Computed values

| crystal | space group | method | result |
|---|---|---|---|
| CaAu2In | Fm-3m | PET-OMAD-S (machine-learned potential) | cell volume V (Z = 4) 327.8 Å³ |
| monoclinic Li₃NiMn₂O₆ | C2 | r2SCAN+U | cell volume V (Z = 2) 206.4 Å³; volume per atom 8.600 Å³ |
| orthorhombic CsInCl₂ | Cmcm | DFT-PBE | cell volume V (16 atoms) 606.2 Å³ |
| SnAl2C2 | P-3m1 | DFT-PBEsol | cell volume V (Z = 1) 68.45 Å³ |
| MoAu4 | I4/m | DFT-PBEsol | cell volume V 165.6 Å³; number of atoms in the cell 10; volume per atom 16.56 Å³ |
| tetragonal trititanium aluminide | I4/mmm | PET-OMAD-S (machine-learned potential) | cell volume V (Z = 2) 129.6 Å³ |
| cubic LiCaTl₂ | F4̄3m | DFT-PBEsol | cell volume V (16 atoms) 397.2 Å³ |
| rhombohedral Co₅PdFe₂ | R3m | SevenNet-l3i5 (machine-learned potential) | cell volume V (hexagonal axes, Z = 3) 282.9 Å³; volume per atom 11.79 Å³ |
| cubic La₃Bi₃O₁₁ | Pn3̄ | DFT (r2SCAN) | cell volume V (68 atoms) 1017 Å³ |
| Cd2FeNpO6 | P-1 | r2SCAN+U | cell volume V 129.1 Å³; number of atoms in the cell 10 |
| orthorhombic CaPtAl₃ | Fmm2 | DFT (r2SCAN) | cell volume V 392.5 Å³; number of atoms in the cell 20 |
| orthorhombic Tl₂CrFCl₃ | Immm | CHGNet 0.3.0 (machine-learned potential) | cell volume V (14 atoms) 372.7 Å³ |